With r2SCAN meta-GGA, we obtain for Fe4Ga2InMgRu8 (space group I4/mmm) (remark: another spin order may be lower) a total spin moment of 12.33 μB/formula unit.

Calculations on Ta3Cr2Si3B (space group P63/mcm) with r2SCAN meta-GGA yield a magnetic moment of 0.00 μB per formula unit.

With optB86b-vdW, we obtain for Sn32GeS7F48 (space group R3) a net magnetic moment per f.u. of 0.00 μ_B.

Calculations on MnN (space group P4/mmm) with r2SCAN+U (remark: the magnetic order is undecided) yield a net magnetisation of 0.43 μB per formula unit.

With r2SCAN+D4, we obtain for Hg4SF2 (space group Pnn2) a magnetic moment per formula unit of 0.00 μB.

Calculations on CaCuN (space group P42/mmc) with r2SCAN meta-GGA yield a magnetic moment per formula unit of 0.00 μB.

With r2SCAN meta-GGA, we obtain for CaInMnO4 (space group C2) a net magnetic moment of 0.00 μB per formula unit.

Calculations on CuNi6Ti (space group P4/mmm) with r2SCAN meta-GGA yield a net magnetisation of 1.88 μB per formula unit.

Calculations on BrClTi (space group P4/nmm) with HSE06 hybrid DFT (remark: another spin order may be lower) yield a net magnetisation of 2.00 μB per formula unit.

Calculations on FeMnPd6 (space group P4/mmm) with DFT (PBEsol) yield a net magnetic moment per f.u. of 8.70 μ_B.

With r2SCAN meta-GGA, we obtain for AuCuRu2 (space group Pmm2) a net magnetic moment of 0.00 μB per formula unit.

With r2SCAN+rVV10, we obtain for CNb2SeTe (space group P321) a magnetic moment of 0.00 μB per formula unit.

Calculations on Rb3S12Sb3Y4 (space group P-1) with r2SCAN+rVV10 yield a magnetic moment of 0.00 μB/formula unit.

Calculations on antifluorite K2O with r2SCAN meta-GGA yield a net moment per formula unit of 0.00 μB.

With r2SCAN+rVV10, we obtain for CNORb (space group Ama2) a net moment per formula unit of 0.00 μB.

Calculations on UTeSe (space group P4/nmm) with DFT (PBE) yield a total spin moment of 2.91 μB/formula unit.

With r2SCAN meta-GGA, we obtain for Cu3Ge2 (space group Pnma) a net magnetisation of 0.00 μB per formula unit.

Calculations on KMoF4 (space group P4/mbm) with r2SCAN meta-GGA yield a total spin moment of 0.00 μB/formula unit.

With DFT (PBEsol), we obtain for CuFe3 (space group I4/mmm) (remark: another spin order may be lower) a net magnetic moment of 7.13 μB/formula unit.

With r2SCAN+rVV10, we obtain for BiCl5Sn (space group P63/m) a magnetic moment of 0.00 μB per formula unit.

Calculations on Mn(AsF6)2 (space group R-3) with r2SCAN+U+rVV10 yield a magnetic moment of 0.00 μB/formula unit.

Calculations on Cs2KNO3 (space group I4cm) with r2SCAN+rVV10 yield a net moment per formula unit of 0.00 μB.

Calculations on Ba3B16O8 (space group C2) with r2SCAN meta-GGA yield a net magnetisation of 0.00 μB per formula unit.

With r2SCAN meta-GGA, we obtain for FePd3 (space group I4/mmm) a total magnetic moment of 4.18 μB per formula unit.

With r2SCAN+rVV10, we obtain for C12H16FeN2O8 (space group C2/m) a net moment per formula unit of 0.00 μB.

Calculations on CaF6Sn (space group P42/m) with rev-vdW-DF2 yield a total spin moment per formula unit of 0.00 μB.

Calculations on CsF3Ni (space group Pm-3m) with DFT (PBEsol) (remark: not the ground state) yield a net moment of 2.0 μB/formula unit.

With HSE06+D3(BJ), we obtain for Br2Ca3Fe2O5 (space group I4/mmm) (remark: other calculations of this phase find no net moment) a magnetic moment per formula unit of 10.00 μB.

With r2SCAN meta-GGA, we obtain for vacancy-ordered double perovskite I6PtRb2 a magnetic moment of 0.00 μB per formula unit.

With r2SCAN meta-GGA, we obtain for ScSi3Y (space group Pmma) a magnetic moment of 0.00 μB/formula unit.

With r2SCAN+rVV10, we obtain for Bi2Te5W (space group C2) a total spin moment of 0.00 μB per formula unit.

Calculations on CaCuZn3 (space group Cmcm) with r2SCAN+rVV10 yield a total magnetic moment of 0.00 μB/formula unit.